DFT results

crystal  symmetry  theory  result
Y4AlSe3  Cmmm  r2SCAN+rVV10  states at the Fermi level per eV per atom of its element (Y 4d) 0.56; states at the Fermi level per eV per atom of its element (Al 3p) 0.34; states at the Fermi level per eV per atom of its element (Se 4p) 0.068
Ca₂Ir₃CuSi₄ (calcium iridium copper silicide)  P4̄m2, No. 115  r²SCAN  states at the Fermi level per eV per atom of its element (Ca 3d) 0.45; states at the Fermi level per eV per atom of its element (Ir 5d) 0.54; states at the Fermi level per eV per atom of its element (Cu 3d) 0.14; states at the Fermi level per eV per atom of its element (Si 3p) 0.45
Zr-Au-Zn compound Zr₅AuZn₄  P4/mmm, No. 123  r²SCAN  states at the Fermi level per eV per atom of its element (Zr 4d) 0.59; states at the Fermi level per eV per atom of its element (Au 5d) 0.14; states at the Fermi level per eV per atom of its element (Zn 3d) 0.007
Hf-Mo-Pd compound Hf₄MoPd  P4/mmm, No. 123  r²SCAN  states at the Fermi level per eV per atom of its element (Hf 5d) 1.03; states at the Fermi level per eV per atom of its element (Mo 4d) 1.72; states at the Fermi level per eV per atom of its element (Pd 4d) 0.18